DFT results

With r2SCAN, we obtain for Hf₅Ga₂C₃ [No. 166] a constant-volume heat capacity at 50 K of 59 J/(mol K), a constant-volume heat capacity at 100 K of 125 J/(mol K), a constant-volume heat capacity at 200 K of 180 J/(mol K), a constant-volume heat capacity at 298 K of 207 J/(mol K), a constant-volume heat capacity at 600 K of 236 J/(mol K) and a constant-volume heat capacity at 1000 K of 244 J/(mol K).

Calculations on TcO₂ [No. 14] with r2SCAN yield a constant-volume heat capacity at 50 K of 4.2 J/(mol K), a constant-volume heat capacity at 100 K of 17.4 J/(mol K), a constant-volume heat capacity at 200 K of 40.5 J/(mol K), a constant-volume heat capacity at 298 K of 54.0 J/(mol K), a constant-volume heat capacity at 600 K of 68.1 J/(mol K) and a constant-volume heat capacity at 1000 K of 72.3 J/(mol K).

With r2SCAN+rVV10, we obtain for KSnSb [P63mc] a constant-volume heat capacity at 50 K of 39.0 J/(mol K), a constant-volume heat capacity at 100 K of 60.9 J/(mol K), a constant-volume heat capacity at 200 K of 70.8 J/(mol K), a constant-volume heat capacity at 298 K of 72.9 J/(mol K), a constant-volume heat capacity at 600 K of 74.4 J/(mol K) and a constant-volume heat capacity at 1000 K of 74.7 J/(mol K).

Calculations on orthorhombic KCaF₃ [No. 62] with r2SCAN yield a constant-volume heat capacity at 50 K of 31.5 J/(mol K), a constant-volume heat capacity at 100 K of 67.5 J/(mol K), a constant-volume heat capacity at 200 K of 101.0 J/(mol K), a constant-volume heat capacity at 298 K of 112.5 J/(mol K), a constant-volume heat capacity at 600 K of 121.5 J/(mol K) and a constant-volume heat capacity at 1000 K of 123.5 J/(mol K).

With r2SCAN+U+rVV10, we obtain for V(SO₄)₂ [No. 12] a constant-volume heat capacity at 50 K of 33 J/(mol K), a constant-volume heat capacity at 100 K of 70 J/(mol K), a constant-volume heat capacity at 200 K of 131 J/(mol K), a constant-volume heat capacity at 298 K of 173 J/(mol K), a constant-volume heat capacity at 600 K of 233 J/(mol K) and a constant-volume heat capacity at 1000 K of 257 J/(mol K).

Calculations on Rb₄CaBr₆ [No. 167] with r2SCAN+rVV10 yield a constant-volume heat capacity at 50 K of 172 J/(mol K), a constant-volume heat capacity at 100 K of 236 J/(mol K), a constant-volume heat capacity at 200 K of 263 J/(mol K), a constant-volume heat capacity at 298 K of 270 J/(mol K), a constant-volume heat capacity at 600 K of 273 J/(mol K) and a constant-volume heat capacity at 1000 K of 274 J/(mol K).

Calculations on CsLiF2 [C2/c] with r2SCAN yield a constant-volume heat capacity at 50 K of 30.4 J/(mol K), a constant-volume heat capacity at 100 K of 52.8 J/(mol K), a constant-volume heat capacity at 200 K of 76.0 J/(mol K), a constant-volume heat capacity at 298 K of 86.4 J/(mol K), a constant-volume heat capacity at 600 K of 96.0 J/(mol K) and a constant-volume heat capacity at 1000 K of 98.4 J/(mol K).

Calculations on Ca₂Ti₂SnO₈ [No. 12] with r2SCAN yield a constant-volume heat capacity at 50 K of 27 J/(mol K), a constant-volume heat capacity at 100 K of 90 J/(mol K), a constant-volume heat capacity at 200 K of 191 J/(mol K), a constant-volume heat capacity at 298 K of 246 J/(mol K), a constant-volume heat capacity at 600 K of 300 J/(mol K) and a constant-volume heat capacity at 1000 K of 316 J/(mol K).

Calculations on SnGe₂O₄ [No. 135] with r2SCAN yield a constant-volume heat capacity at 50 K of 25.9 J/(mol K), a constant-volume heat capacity at 100 K of 63.7 J/(mol K), a constant-volume heat capacity at 200 K of 114.8 J/(mol K), a constant-volume heat capacity at 298 K of 140.7 J/(mol K), a constant-volume heat capacity at 600 K of 164.5 J/(mol K) and a constant-volume heat capacity at 1000 K of 170.8 J/(mol K).

With r2SCAN, we obtain for RbBaPO₄ [No. 62] a constant-volume heat capacity at 50 K of 39.9 J/(mol K), a constant-volume heat capacity at 100 K of 77.0 J/(mol K), a constant-volume heat capacity at 200 K of 109.2 J/(mol K), a constant-volume heat capacity at 298 K of 128.8 J/(mol K), a constant-volume heat capacity at 600 K of 156.8 J/(mol K) and a constant-volume heat capacity at 1000 K of 167.3 J/(mol K).

Calculations on Sr3PtO6 [R-3] with r2SCAN yield a constant-volume heat capacity at 50 K of 42 J/(mol K), a constant-volume heat capacity at 100 K of 100 J/(mol K), a constant-volume heat capacity at 200 K of 173 J/(mol K), a constant-volume heat capacity at 298 K of 207 J/(mol K), a constant-volume heat capacity at 600 K of 237 J/(mol K) and a constant-volume heat capacity at 1000 K of 245 J/(mol K).

With r2SCAN, we obtain for Ag₃NSeO₃ [No. 161] a constant-volume heat capacity at 50 K of 65.6 J/(mol K), a constant-volume heat capacity at 100 K of 100.0 J/(mol K), a constant-volume heat capacity at 200 K of 139.2 J/(mol K), a constant-volume heat capacity at 298 K of 161.6 J/(mol K), a constant-volume heat capacity at 600 K of 187.2 J/(mol K) and a constant-volume heat capacity at 1000 K of 194.4 J/(mol K).

With r2SCAN+rVV10, we obtain for CuVO(SeO3)2 [P21/c] a constant-volume heat capacity at 50 K of 34 J/(mol K), a constant-volume heat capacity at 100 K of 90 J/(mol K), a constant-volume heat capacity at 200 K of 164 J/(mol K), a constant-volume heat capacity at 298 K of 205 J/(mol K), a constant-volume heat capacity at 600 K of 251 J/(mol K) and a constant-volume heat capacity at 1000 K of 265 J/(mol K).

Calculations on Ca₅As₄ [No. 64] with r2SCAN+rVV10 yield a constant-volume heat capacity at 50 K of 66.6 J/(mol K), a constant-volume heat capacity at 100 K of 150.3 J/(mol K), a constant-volume heat capacity at 200 K of 200.7 J/(mol K), a constant-volume heat capacity at 298 K of 213.3 J/(mol K), a constant-volume heat capacity at 600 K of 221.4 J/(mol K) and a constant-volume heat capacity at 1000 K of 223.2 J/(mol K).

With r2SCAN, we obtain for MgSO₄ [No. 62] a constant-volume heat capacity at 50 K of 11.4 J/(mol K), a constant-volume heat capacity at 100 K of 36.6 J/(mol K), a constant-volume heat capacity at 200 K of 72.6 J/(mol K), a constant-volume heat capacity at 298 K of 94.2 J/(mol K), a constant-volume heat capacity at 600 K of 127.2 J/(mol K) and a constant-volume heat capacity at 1000 K of 140.4 J/(mol K). As measured, MgSO4 (phase not stated) has a heat capacity of 96.5 J/(mol K) (298 K).

Calculations on GeS [No. 11] with r2SCAN+rVV10 yield a constant-volume heat capacity at 50 K of 14.0 J/(mol K), a constant-volume heat capacity at 100 K of 29.2 J/(mol K), a constant-volume heat capacity at 200 K of 42.4 J/(mol K), a constant-volume heat capacity at 298 K of 46.2 J/(mol K), a constant-volume heat capacity at 600 K of 49.0 J/(mol K) and a constant-volume heat capacity at 1000 K of 49.6 J/(mol K). In experiments on GeS (Pnma), the heat capacity is 47.4 J/(mol K) (298 K).